First-principles data

Within r2SCAN and HSE06, La₃MnFeS₇ [P6₃, no. 173] is found to have an ε(0) of 19.2.
Within r2SCAN+rVV10, ThSiTe [I4/mmm] is found to have a ħω_p of 3.11 eV, a √⟨v_F²⟩ of 6.76 ×10⁵ m/s, a figure of merit ρ0λ of 37.1 ×10⁻¹⁶ Ω m², a min. plasma freq. of 1.67 eV, a max. plasma freq. of 3.63 eV and a ρ0λ along the best axis of 27.6 ×10⁻¹⁶ Ω m².